Ba2MnZrTe5 in Cmc21 / r2SCAN+rVV10 shifted to the HSE06 gap / calculated onset above band gap 0.34 eV / onset of direct absorption at 10 per μm 1.78 eV / direct absorption at 589 nm 24 per μm / efficiency of an ideal solar cell 0.5 μm thick by direct absorption 17.9 %